DFT results

Task: estimate the DFT (PBEsol) result for Ba3Lu4O9 in R-3.
Answer: conventional cell volume (hexagonal axes, 48 atoms) 761.9 Å³ and volume per atom 15.87 Å³

Q: What does DFT (r2SCAN) give for Sc4In3N7 in Immm?
A: The conventional cell volume (28 atoms) is 333.7 Å³ and the volume per atom is 11.92 Å³.

Q: What does DFT (r2SCAN) give for the lithium manganese telluride LiMnTe2 in Pnnm?
A: The conventional cell volume (8 atoms) is 193.5 Å³ and the volume per atom is 24.19 Å³.

Q: What does DFT (r2SCAN) give for intermetallic Sr2MgAl7 in P-4m2?
A: The conventional cell volume (10 atoms) is 227.9 Å³.

Q: What does DFT (r2SCAN) give for the lithium strontium arsenide LiSrAs in Pnma?
A: The conventional cell volume is 278.3 Å³ and the number of atoms in the cell is 12.

Task: estimate the PET-MAD-S 1.6 (machine-learned potential) result for intermetallic CaCuGa3 in F222.
Answer: conventional cell volume (Z = 4) 364.0 Å³

Q: What does r2SCAN+SOC give for Tl4InBr3I2 in C2/m?
A: The conventional cell volume is 788.9 Å³ and the number of atoms in the cell is 20.

Q: What does MACE-MPA-0 (machine-learned potential) give for YScTaNbO8 in P2?
A: The conventional cell volume is 151.6 Å³ and the number of atoms in the cell is 12.

Task: estimate the DFT (PBEsol) result for ordered In0.5Al0.5Sb in P3m1.
Answer: conventional cell volume (4 atoms) 126.7 Å³

Task: estimate the MACE-MPA-0 (machine-learned potential) result for the potassium lithium oxide KLiO in I4/mmm.
Answer: conventional cell volume 492.6 Å³ and number of formula units Z 8

Task: estimate the PET-OMAD-S+D3(BJ) (machine-learned potential) result for Ga2SeS in P-3m1.
Answer: conventional cell volume 172.4 Å³, number of atoms in the cell 8 and volume per atom 21.55 Å³

Q: What does DFT (PBEsol) give for the potassium lithium bismuth oxide KLiBi2O6 in R32?
A: The conventional cell volume (hexagonal axes, 30 atoms) is 407.8 Å³.

Q: What does DFT (r2SCAN) give for Y3Ru2Sn in P4/mmm?
A: The conventional cell volume (6 atoms) is 131.1 Å³.

Q: What does r2SCAN+rVV10 give for intermetallic La3Co2Sn7 in Cmmm?
A: The conventional cell volume (24 atoms) is 584.9 Å³ and the volume per atom is 24.37 Å³.

Q: What does Stillinger-Weber (force field) give for the mercury zinc telluride HgZn2Te3 in I-4m2?
A: The conventional cell volume is 360.8 Å³, the number of atoms in the cell is 12 and the volume per atom is 30.06 Å³.

Q: What does PET-MAD-S 1.6 (machine-learned potential) give for intermetallic BaCaIr3Rh in R-3m?
A: The conventional cell volume (hexagonal axes) is 688.5 Å³ and the number of atoms in the cell is 36.

Task: estimate the hybrid DFT (HSE06) result for intermetallic MgSn5 in P-6m2.
Answer: conventional cell volume (6 atoms) 156.4 Å³ and volume per atom 26.07 Å³

Q: What does DFT (PBEsol) give for intermetallic Pt5Al3 in Cmmm?
A: The conventional cell volume is 230.7 Å³, the number of atoms in the cell is 16 and the volume per atom is 14.42 Å³.

Task: estimate the DFT (r2SCAN) result for NaSi3BO8 in P-1.
Answer: conventional cell volume 294.1 Å³ and number of formula units Z 2

Q: What does DFT (PBEsol) give for intermetallic NbRu2RhAl2 in P4mm?
A: The conventional cell volume (6 atoms) is 84.13 Å³.

Q: What does DFT (r2SCAN) give for ordered Hf0.25Zr0.75Ru in R-3m?
A: The conventional cell volume (hexagonal axes) is 412.8 Å³, the number of atoms in the cell is 24 and the volume per atom is 17.20 Å³.

Task: estimate the DFT (r2SCAN) result for the lead platinum telluride PbPtTe in P213.
Answer: conventional cell volume (Z = 4) 297.0 Å³

Task: estimate the DFT (r2SCAN) result for Ga2Al4AsSb5 in Pmm2.
Answer: conventional cell volume 338.4 Å³, number of formula units Z 1 and volume per atom 28.20 Å³

Task: estimate the MACE-MPA-0 (machine-learned potential) result for intermetallic Ni3In2Sn in P6/mmm.
Answer: conventional cell volume 104.9 Å³ and number of atoms in the cell 6